First-principles data

According to PET-OMAD-S (machine-learned potential), CaCu5-type SrCu5 has a unit cell volume of 91.82 Å³ and a number of atoms in the cell of 6.
At the r²SCAN level, Na4Al3Si3O12(O2) in P1 shows a volume of the unit cell (Z = 1) of 290.2 Å³ and a volume per atom of 12.09 Å³.
According to r²SCAN, CaAgAsO4 in I-4 has a unit cell volume (Z = 2) of 248.4 Å³.
According to bond-order (force field), wurtzite cadmium telluride has a cell volume of 136.4 Å³ and a number of atoms in the cell of 4.
At the PBEsol level, NbPt7 in Fm-3m shows a cell volume V of 485.8 Å³ and a number of atoms in the cell of 32.
At the r²SCAN level, Rb3AgBr2 in I4/mmm shows a cell volume of 519.1 Å³ and a number of atoms in the cell of 12.
At the r²SCAN level, KYbSi2O6 in C2/c shows a cell volume of 515.6 Å³ and a number of atoms in the cell of 40.
At the MACE-MPA-0 (machine-learned potential) level, InBiO2 in P4mm shows a cell volume (Z = 1) of 78.11 Å³.
At the r²SCAN level, BiInSeS2 in P21/m shows a volume of the conventional unit cell (Z = 2) of 269.8 Å³.
According to r²SCAN, Sr2GaSn in Amm2 has a unit cell volume (8 atoms) of 264.3 Å³.
According to r²SCAN, MgB2H6 in R-3 has a unit cell volume (hexagonal axes, Z = 3) of 232.5 Å³.
At the PBE level, VCoNiSi6 in I4mm shows a conventional cell volume of 247.3 Å³ and a number of atoms in the cell of 18.
According to SevenNet-l3i5 (machine-learned potential), HfZrCN in P3m1 has a unit cell volume of 50.40 Å³, a number of atoms in the cell of 4 and a volume per atom of 12.60 Å³.
According to HSEsol, orthorhombic zinc monoarsenide has a volume of the conventional unit cell (16 atoms) of 304.2 Å³.
At the PET-OMat-S (machine-learned potential) level, MgZn2S2Se in P3m1 shows a cell volume of 133.9 Å³ and a number of formula units Z of 1.
According to LDA, Ge2S3 in C2/m has a unit cell volume (Z = 2) of 180.5 Å³.